Computed values

r2SCAN with HSE06 band edges predicts that a strontium-on-copper antisite defect in CuSrSF [P4/nmm, no. 129] (in the growth that favours it most) has a formation energy in the +1 charge state with the Fermi level at the valence band maximum of 2.87 eV.
r2SCAN with HSE06 band edges gives beryllium at the boron position in Li6HoB3O9 [P21/c, no. 14] (site 4e at 0.41 0.64 0.34, in the growth that favours it most) a formation energy in the +1 charge state with the Fermi level at the valence band maximum of 1.71 eV, a formation energy in the 0 charge state with the Fermi level at the valence band maximum of 2.21 eV and a formation energy in the -1 charge state with the Fermi level at the valence band maximum of 3.48 eV.
r2SCAN with HSE06 band edges gives a calcium interstitial in Ti3Ca2O8 [C2/m, no. 12] (in the growth that favours it most) (remark: further charges may be stable) a formation energy in the +2 charge state with the Fermi level at the valence band maximum of -4.87 eV.
r2SCAN with HSE06 band edges gives indium at the carbon position in 4H-silicon carbide [P63mc, no. 186] (site 2b at 1/3 2/3 0.44, in the growth that favours it most) (remark: further charges may be stable) a formation energy in the +3 charge state with the Fermi level at the valence band maximum of 5.79 eV, a formation energy in the +2 charge state with the Fermi level at the valence band maximum of 6.36 eV, a formation energy in the +1 charge state with the Fermi level at the valence band maximum of 7.52 eV, a formation energy in the 0 charge state with the Fermi level at the valence band maximum of 9.31 eV and a formation energy in the -1 charge state with the Fermi level at the valence band maximum of 11.55 eV.
r2SCAN with HSE06 band edges gives a vacancy on the lead sublattice in lead(II,IV) oxide [P42/mbc, no. 135] (site 8h at 0.15 0.16 0, in equilibrium with the phases into which the crystal would decompose) a formation energy in the +2 charge state with the Fermi level at the valence band maximum of 3.14 eV, a formation energy in the +1 charge state with the Fermi level at the valence band maximum of 2.88 eV and a formation energy in the -2 charge state with the Fermi level at the valence band maximum of 4.87 eV.
r2SCAN+rVV10 with HSE06 band edges predicts that a vacancy on the phosphorus sublattice in Al2CaBa2P4 [C2/m, no. 12] (site 4i at 0.47 0 0.25, in the growth that favours it most) (remark: further charges may be stable) has a formation energy in the +2 charge state with the Fermi level at the valence band maximum of -0.29 eV, a formation energy in the +1 charge state with the Fermi level at the valence band maximum of -0.27 eV and a formation energy in the 0 charge state with the Fermi level at the valence band maximum of 0.73 eV.
r2SCAN with HSE06 band edges gives magnesium at the copper position in AlCu2BSe4 [I-4, no. 82] (site 2c at 0 0.5 0.25, in the growth that favours it most) a formation energy in the +1 charge state with the Fermi level at the valence band maximum of 0.22 eV, a formation energy in the 0 charge state with the Fermi level at the valence band maximum of 2.57 eV and a formation energy in the -1 charge state with the Fermi level at the valence band maximum of 4.57 eV.
r2SCAN with HSE06 band edges gives a silver interstitial in fischesserite (AuAg3Se2) (in the growth that favours it most) a formation energy in the +1 charge state with the Fermi level at the valence band maximum of -0.08 eV and a formation energy in the 0 charge state with the Fermi level at the valence band maximum of 0.80 eV.
r2SCAN with HSE06 band edges gives zirconium at the holmium position in Ho3LiGe2O8F2 [C2/c, no. 15] (site 8f at 0.12 0.29 0.15, in the growth that favours it most) a formation energy in the +1 charge state with the Fermi level at the valence band maximum of -2.90 eV.
r2SCAN with HSE06 band edges predicts that oxygen at the phosphorus position in beta-ruthenium tetraphosphide [P-1, no. 2] (site 2i at 0.27 0.43 0.45, in the growth that favours it most) has a formation energy in the +1 charge state with the Fermi level at the valence band maximum of 1.28 eV, a formation energy in the 0 charge state with the Fermi level at the valence band maximum of 2.35 eV, a formation energy in the -1 charge state with the Fermi level at the valence band maximum of 3.79 eV, a formation energy in the -2 charge state with the Fermi level at the valence band maximum of 6.05 eV and a formation energy in the -3 charge state with the Fermi level at the valence band maximum of 8.48 eV.
r2SCAN with HSE06 band edges predicts that sulfur at the nitrogen position in CuPN2 [I-42d, no. 122] (in equilibrium with the phases into which the crystal would decompose) has a formation energy in the +1 charge state with the Fermi level at the valence band maximum of 1.48 eV, a formation energy in the 0 charge state with the Fermi level at the valence band maximum of 4.17 eV and a formation energy in the -1 charge state with the Fermi level at the valence band maximum of 6.45 eV.
r2SCAN+rVV10 with HSE06 band edges predicts that interstitial Cd in CsCdBr3 [P63/mmc] (in the growth that favours it most) (remark: further charges may be stable) has a formation energy in the +2 charge state with the Fermi level at the valence band maximum of -2.47 eV, a formation energy in the +1 charge state with the Fermi level at the valence band maximum of -0.15 eV and a formation energy in the 0 charge state with the Fermi level at the valence band maximum of 2.49 eV.